crystal	space group	method	result
orthorhombic TaVP₄	No. 26	r2SCAN meta-GGA	conventional cell volume 182.5 Å³; number of atoms in the cell 12
cubic Nb₆AuIn	No. 200	r2SCAN meta-GGA	conventional cell volume (Z = 1) 145.4 Å³; volume per atom 18.18 Å³